First-principles data

Task: estimate the r²SCAN result for triclinic Li$_{3}$BP$_{2}$O$_{8}$ in P$\bar{1}$ (at 600 K).
Answer: phonon frequency below which 50% of the heat is carried for a grain size of 100 nm 80 cm^-1 and phonon frequency below which 90% of the heat is carried for a grain size of 100 nm 712 cm^-1

Task: estimate the r2SCAN+U result for triclinic ZnIn$_{2}$CrO$_{6}$ in P1 (at 600 K).
Answer: phonon frequency below which 50% of the heat is carried for a grain size of 100 nm 68 cm^-1 and phonon frequency below which 90% of the heat is carried for a grain size of 100 nm 201 cm^-1